Calculated properties

trigonal TiCSi2O8 (P3, #143) by PBE -> unit-cell volume (Z = 1) 190.3 Å³, volume per atom 15.86 Å³
ScZn4Al (F-43m) by LDA -> unit cell volume (24 atoms) 358.7 Å³, volume per atom 14.95 Å³
WC-type VN by PET-OMAD-S (machine-learned potential) -> cell volume V (2 atoms) 16.66 Å³
monoclinic HfLi2K2Se4 (C2/m, #12) by HSE12 -> conventional cell volume 437.2 Å³, number of formula units Z 2
rhombohedral V2Al2S5 (R3m, #160) by r2SCAN+rVV10 -> unit cell volume (hexagonal axes) 510.0 Å³, number of atoms in the cell 27
monoclinic SnCu2Ba2 (C2/c, #15) by r2SCAN -> volume of the unit cell 557.8 Å³, number of formula units Z 4
tetragonal BiAgCs2I5Br (I4mm, #107) by PBEsol -> volume of the conventional unit cell (Z = 2) 825.0 Å³, volume per atom 41.25 Å³
rhombohedral Zn2Cd2MgS5 (R3m, #160) by PBE+D3(BJ) -> unit-cell volume (hexagonal axes) 673.0 Å³, number of formula units Z 3, volume per atom 22.43 Å³
orthorhombic Rh2Y3Ge (Cmcm, #63) by r2SCAN -> unit-cell volume 523.9 Å³, number of formula units Z 4
hexagonal La2O3 (P-3m1) by SCAN -> unit-cell volume 81.50 Å³, number of atoms in the cell 5, volume per atom 16.30 Å³
w-BN (P63mc) by SCAN -> unit cell volume 23.52 Å³, number of atoms in the cell 4
YRu4As2P10 (P1) by r2SCAN -> volume of the unit cell (17 atoms) 268.4 Å³
hexagonal Al2TiHf3C2 (P-6m2, #187) by PET-MAD-S 1.6 (machine-learned potential) -> volume of the unit cell 252.1 Å³, number of formula units Z 2
trigonal Ga2PSb (P3m1, #156) by PBEsol -> unit cell volume 193.3 Å³, number of formula units Z 2
monoclinic Bi5In7 (Cm, #8) by r2SCAN+rVV10 -> conventional cell volume 713.8 Å³, number of formula units Z 2, volume per atom 29.74 Å³
hexagonal AuMn4C2As (P-6m2, #187) by r2SCAN -> cell volume V 94.40 Å³, number of formula units Z 1, volume per atom 11.80 Å³